Compound	Symmetry	Case	Functional	Remark	Result
Zr3Cd	Pm-3m	-	hybrid DFT (HSE06)	doubtful: the k-mesh, or the interpolation on it, may be too coarse	density of states within about 0.2 eV of the Fermi level 0.880 states/eV per atom; mean Fermi velocity 2.823 10⁵ m/s
K3La(AsO4)2	P21	-	DFT (r2SCAN)	signs depend on the cell's orientation	second-harmonic coefficient (d14) -0.14 pm/V; second-harmonic coefficient (d23) -0.14 pm/V; second-harmonic coefficient (d16) 0.06 pm/V; second-harmonic coefficient (d22) 0.05 pm/V
Ag2CdGeTe3Se	Cm	-	r²SCAN+rVV10	-	electrons per atom (filled shells, Ge 4p) 2.4; electrons per atom (filled shells, Te 5s) 1.8; band centre from the valence band top (filled shells, Te 5s) -11.36 eV; electrons per atom (filled shells, Te 5p) 4.6; band centre from the valence band top (filled shells, Te 5p) -2.73 eV; electrons per atom (filled shells, Se 4p) 4.7
GdYO2Te	I4mm	-	r²SCAN shifted to the HSE06 gap	-	computed onset above band gap 1.02 eV; onset of direct absorption at 10 per μm 2.96 eV; direct absorption at 589 nm 0.00 per μm; efficiency of an ideal solar cell 0.5 μm thick by direct absorption 8.3 %
MgZrNi2	Fm-3m	+0.75% shear, axes [001] and [110]	DFT-PBEsol	-	lowest optical phonon at the zone centre (negative if imaginary) 116.9 cm⁻¹
Pm-3m SrTiO3(110) on F-43m YNiSb(110)	-	-	r²SCAN+rVV10 with HSE06 band edges	-	valence offset (film less substrate) -3.16 eV; conduction offset (film less substrate) -0.23 eV
YZrCu2	Amm2	-	DFT (r2SCAN)	-	density of states within about 0.2 eV of the Fermi level 1.041 states/eV per atom; mean Fermi velocity 2.072 10⁵ m/s; Drude plasma energy (mean over directions) 2.616 eV; resistivity times mean free path, ρλ (mean over directions) 18.33 10⁻¹⁶ Ω m²
Y3Cu2Ga7	Cmmm	-	DFT (r2SCAN)	-	computed band gap 0.00 eV
LaOCl (001) (P4/nmm)/Cu3TaSe4 (100) (P-43m) interface	-	-	r²SCAN+rVV10	-	shortest distance across 2.35 Å
ordered Cs0.5Rb1.5CdSnTe4	P222	-	DFT (LDA)	doubtful: it includes the strain energy of another functional's geometry	formation energy -0.64 eV per atom
BaCa10Mg2	Fmmm	-	DFT (r2SCAN)	-	plasma frequency 2.81 eV; rms Fermi velocity 3.31 ×10⁵ m/s; resistivity times mean free path 22.9 ×10⁻¹⁶ Ω m²; lowest plasma frequency 2.55 eV; highest plasma frequency 3.21 eV; resistivity times mean free path along best axis 18.7 ×10⁻¹⁶ Ω m²
glassy HfZrYSiON (20.5 at.% Hf, 7.6 at.% Zr, 5.7 at.% Y, 4.2 at.% Si, 40.4 at.% O and 21.7 at.% N)	-	-	r²SCAN+rVV10	a learned potential made the glass; this method failed its lab check; its conductivities tend to be low	Allen-Feldman thermal conductivity (600 K) 0.941 W/(m K)
TaTe4 (100) (P4/mcc)/MoS2 (0001) (R3m) interface	-	-	r²SCAN+rVV10	-	shortest distance across 3.40 Å; interface dipole -0.16 eV
Sr4Ga3Ge	Pmm2	-	DFT (r2SCAN)	-	shear modulus 22.3 GPa; Young's modulus 55.0 GPa; Poisson ratio 0.23; density 4.29 g/cm³; hydrostatic bulk modulus 34.2 GPa; universal anisotropy index 0.64
BaIr6Ga12	R-3m	-	DFT (r2SCAN)	-	permittivity at 633 nm (ε1) 7.9; permittivity at 633 nm (ε2) 16
ordered GaAs0.875P0.125	F-43m	vacancy on the As sublattice, position 4a, x/a = 0, y/b = 0, z/c = 0	hybrid DFT (HSE06)	further charges may be stable	transition level above valence band (+3/+1) 0.07 eV; transition level below conduction band (+3/+1) 1.42 eV; transition level above valence band (+1/0) 1.49 eV; transition level below conduction band (+1/0) 0.00 eV